DFT (r2SCAN) predicts that BaMg5Pd2 [Immm] has an Im ε_inter at ħω = 0.5 eV of 99, an Im ε_inter at ħω = 0.75 eV of 60, an Im ε_inter at ħω = 1 eV of 39, an Im ε_inter at ħω = 1.25 eV of 24, an Im ε_inter at ħω = 1.5 eV of 17 and an Im ε_inter at ħω = 2 eV of 7.5.
r2SCAN+rVV10 predicts that tetragonal AsSiTe2Zr2 [P-4m2] has a minimum silicon–arsenic bond distance d_min of 2.64 Å, a minimum zirconium–silicon bond distance d_min of 2.79 Å and a minimum zirconium–tellurium bond distance d_min of 2.98 Å.
r2SCAN+rVV10 predicts that P-6m2 NbN(10-10) on P63/mmc InSe(0001) (remark: this method failed a lab check: work of separation) has a work of separation W_sep of 0.31 J/m².
r2SCAN with HSE06 band edges gives the point defect S(F) in monoclinic ErFMoO4 [P2_1/c] (remark: further charges may be stable) an emission FWHM at 300 K for hole capture in charge state -1 of 0.64 eV.
DFT (r2SCAN) predicts that ZrAg in contact with GaN(000-1) has an interfacial energy of 0.71 J/m².
DFT (r2SCAN) gives hexagonal NSZr2 [P6_3/mmc] a V/N of 15.0 A^3/atom.
DFT (r2SCAN) predicts that monoclinic SnSO4 (stannous sulfate) [P2_1/c] has a mean net atomic charge of Sn from Bader analysis of 1.58 e, a mean net atomic charge of S from Bader analysis of 4.07 e and a mean net atomic charge of O from Bader analysis of -1.41 e.
DFT (r2SCAN) gives orthorhombic Ir3O8Ru [Immm] a net magnetic moment μ of 0.04 μB per atom.
DFT (r2SCAN) predicts that the (010) face of orthorhombic AlFeGa [Pmmm] (outermost layer a half layer of Ga, subsurface FeAl) has a Ga surface-atom displacement along the outward normal, referenced to the slab center of 0.16 Å.
DFT (r2SCAN) gives Y0.6Al0.4O1.09N0.27/4H-SiC (remark: a learned potential made the glass) a volumetric mass density of the gate dielectric of 4.26 g/cc and an insulator ε∞ of 3.77.
DFT-PBEsol gives Hg2SeTe [P3m1] a minimum optical phonon frequency ω_min at the Γ point (imaginary modes negative) of 16.82 1/cm.
DFT (r2SCAN) gives orthorhombic CuSeO4 (copper selenate) [C222_1] a K0 of 27 GPa.
DFT (r2SCAN) gives Ba5Bi6O18 [R3m] a net magnetic moment μ of 0.00 μB per atom.
DFT (r2SCAN) predicts that orthorhombic Ga3La2Pt [Imm2] has a minimum optical phonon frequency ω_min at the Γ point (imaginary modes negative) of 55.99 1/cm.
r2SCAN+D4 gives monoclinic Po4SSb4Se [P2/m] a net magnetic moment μ of 0.00 μB per atom.
DFT (r2SCAN) predicts that the (210) face of orthorhombic GePtY [Pnma] has a surface energy per unit area of 1.39 J/m².
DFT-PBEsol gives hexagonal AsGeLa2Pd2 [P-6m2] a V/N of 22.0 A^3/atom.
r2SCAN with HSE06 band edges gives the point defect Sc(Hf) in orthorhombic CuHfS4Sc [Imma] (growth conditions giving the lowest defect formation energy) a charge-state 0 formation energy (EF at the VB maximum) of 0.56 eV and a charge-state -1 formation energy (EF at the VB maximum) of 0.57 eV.
HSE06 with spin–orbit coupling predicts that holes in theta-Al2O3 [C2/m] has a thermopower at 300 K for a doping level of 1e+18 cm⁻³ of 666 μV/K, a thermopower at 300 K for a doping level of 1e+19 cm⁻³ of 467 μV/K, a thermopower at 300 K for a doping level of 1e+20 cm⁻³ of 270 μV/K and a thermopower at 300 K for a doping level of 1e+21 cm⁻³ of 96 μV/K.
DFT (r2SCAN) gives monoclinic ZrTiO4 (zirconium titanate) [P2_1/c] an absolute value of eQV_zz/h at the titanium nucleus of 16.8 MHz and a highest nuclear quadrupole resonance frequency of titanium of 3.34 MHz.
r2SCAN+SOC gives elpasolite Cs2F6LuNa a V/N of 18.0 A^3/atom.
hybrid DFT (HSE06) predicts that a nearest-neighbor Ta(Hf)–S(O) pair in baddeleyite-type hafnia (remark: a level of S_O–Ta_Hf may be missing) has a binding energy Eb for Fermi energy at mid-gap (positive means attraction) of 0.13 eV and a binding energy Eb for neutral pair from neutral constituents (positive means attraction) of 0.38 eV.
PET-OMAD-S (machine-learned potential) gives Hg3Zn3S5Se [P3m1] a G_Hill of 21.67 GPa, a modulus of elasticity (Hill average) of 58.38 GPa, a C11 of 89.27 GPa, a C12 of 50.17 GPa, a C13 of 44.44 GPa and a C33 of 117.2 GPa.
r2SCAN with HSE06 band edges gives Sb on Ge's site in Al4GeO8 [C2/m] an emission FWHM at 300 K for hole capture in charge state -1 of 0.82 eV.
DFT (r2SCAN) gives Ga5Al [P21/m] an Im ε_inter at ħω = 0.5 eV of 86, an Im ε_inter at ħω = 0.75 eV of 51, an Im ε_inter at ħω = 1 eV of 62, an Im ε_inter at ħω = 1.25 eV of 53, an Im ε_inter at ħω = 1.5 eV of 44 and an Im ε_inter at ħω = 2 eV of 49.
DFT (r2SCAN) gives monoclinic As9Si13 [P2/m] a V/N of 26.0 A^3/atom.
r2SCAN+U+rVV10 gives YCrBr6 [C2] an intralayer hole effective mass of 3.8 m_e, a hole density-of-states effective mass of 2.9 m_e, a valence-band effective DOS at 300 K of 1.2e+20 cm^-3, a valence-band separation Ev1 − Ev2 within the VBM spin channel of 0.06 eV and an energy offset to the valence-band maximum of the other spin channel of 0.08 eV.
r2SCAN with HSE06 band edges gives the point defect Sm(Zr) in monoclinic zirconium dioxide (growth conditions giving the lowest defect formation energy) a charge-state +1 formation energy (EF at the VB maximum) of 1.84 eV, a charge-state 0 formation energy (EF at the VB maximum) of 2.25 eV and a charge-state -1 formation energy (EF at the VB maximum) of 3.01 eV.
r2SCAN+D4 gives hexagonal C6N6O3 [P6_3/m] a net magnetic moment μ of 0.00 μB per atom.
DFT (r2SCAN) gives monoclinic Mg3Mn2Y4 [P2/m] an elastic constant C11 of 83.4 GPa, an elastic constant C12 of 22.7 GPa, an elastic constant C13 of 33.9 GPa, an elastic constant C22 of 71.2 GPa, an elastic constant C23 of 28.3 GPa and an elastic constant C33 of 66.7 GPa.
DFT (r2SCAN) gives orthorhombic Ge2LiSm [Pnma] a Li-site Vzz of -0.02 ×10²¹ V/m².
r2SCAN with HSE06 band edges gives the HfO2–Co3Lu interface (remark: a learned potential made the glass; doubtful) a barrier height ΦBp of 4.262 eV.